Computed values

Q: What does r2SCAN+rVV10 give for the ZrC(110)/Cr(110) interface?
A: The equilibrium interfacial distance d_0 is 1.54 Å.

Task: estimate the r2SCAN+rVV10 result for the Mo-terminated Mo3Si(110)/Al(111) interface.
Answer: equilibrium interfacial distance d_0 1.48 Å

Task: estimate the r2SCAN+rVV10 result for the Li3PO4(010)/Mo(110) interface.
Answer: equilibrium interfacial distance d_0 2.45 Å

Q: What does r2SCAN+rVV10 give for Au(111) on Nb2O5(110) (B-type pentoxide structure)?
A: The equilibrium interfacial distance d_0 is 2.34 Å.

Task: estimate the r2SCAN+rVV10 result for the Sr-terminated SrSnO3(010)/CuPd(110) interface.
Answer: equilibrium interfacial distance d_0 2.36 Å

Q: What does r2SCAN+rVV10 give for Sr(111) on HfC(110) (rock salt structure)?
A: The equilibrium interfacial distance d_0 is 2.02 Å.

Q: What does r2SCAN+rVV10 give for the IrSi(011)/CoAl(110) interface?
A: The equilibrium interfacial distance d_0 is 1.71 Å.

Task: estimate the r2SCAN+rVV10 result for the Hf-terminated SrHfO3(101)/Os(0001) interface.
Answer: equilibrium interfacial distance d_0 2.17 Å

Q: What does r2SCAN+rVV10 give for the CaF2(110)/Cd(0001) interface?
A: The equilibrium interfacial distance d_0 is 2.91 Å.

Task: estimate the r2SCAN+rVV10 result for the Ti-terminated Ti2AlC(0001)/Ti(0001) interface.
Answer: equilibrium interfacial distance d_0 2.52 Å

Q: What does r2SCAN+rVV10 give for the PbO(001)/Pd(111) interface?
A: The equilibrium interfacial distance d_0 is 2.36 Å.

Task: estimate the r2SCAN+rVV10 result for the TeO2(101)/In(101) interface.
Answer: equilibrium interfacial distance d_0 2.20 Å

Q: What does r2SCAN+rVV10 give for the BeO(10−10)/AgMg(110) interface?
A: The equilibrium interfacial distance d_0 is 2.27 Å.

Task: estimate the r2SCAN+rVV10 result for the O-terminated PtCoO2(01−11)/Zr(0001) interface.
Answer: equilibrium interfacial distance d_0 1.07 Å

Task: estimate the r2SCAN+rVV10 result for Pt(111) on LiYF4(112) (scheelite structure).
Answer: equilibrium interfacial distance d_0 2.27 Å

Task: estimate the r2SCAN+rVV10 result for Li(110) on Hf-ended SrHfO3(010) (orthorhombic perovskite structure).
Answer: equilibrium interfacial distance d_0 1.69 Å

Q: What does r2SCAN+rVV10 give for the MoTe2 monolayer/IrTe2 interface?
A: The monolayer–substrate separation is 3.50 Å and the contact work function is 5.13 eV.

Task: estimate the r2SCAN+rVV10 result for the BaO-terminated BaZrO3(001)/Fe(110) interface.
Answer: equilibrium interfacial distance d_0 2.50 Å

Task: estimate the r2SCAN+rVV10 result for the CdF2(110)/CuAu(101) interface.
Answer: equilibrium interfacial distance d_0 2.04 Å

Task: estimate the r2SCAN+rVV10 result for the KMgF3(110)/Ce(001) interface.
Answer: equilibrium interfacial distance d_0 1.79 Å

Q: What does r2SCAN+rVV10 give for the MgTiO3(0001)/Ag(111) interface?
A: The equilibrium interfacial distance d_0 is 2.43 Å.

Task: estimate the r2SCAN+rVV10 result for the CuAlO2(01−12)/CuPd(110) interface.
Answer: equilibrium interfacial distance d_0 2.05 Å

Task: estimate the r2SCAN+rVV10 result for the TaC(001)/Ir(111) interface.
Answer: equilibrium interfacial distance d_0 2.17 Å

Q: What does r2SCAN+rVV10 give for the CaMoO4(001)/Ga(010) interface?
A: The equilibrium interfacial distance d_0 is 1.91 Å.